DFT results

According to r2SCAN meta-GGA, La2CoPd (space group Amm2) has a unit cell volume of 194.7 Å³, a number of formula units Z of 2 and a volume per atom of 24.34 Å³.

At the SevenNet-0 (machine-learned potential) level, CaHOF (space group Pmn2<sub>1</sub>) shows a unit cell volume of 100.5 Å³, a number of formula units Z of 2 and a volume per atom of 12.57 Å³.

At the r2SCAN meta-GGA level, LiGaSn<sub>2</sub> (space group I4<sub>1</sub>/amd) shows a unit cell volume (Z = 4) of 403.5 Å³.

At the DFT-LDA level, La3CSb (space group Pm-3m) shows a unit cell volume (5 atoms) of 133.3 Å³.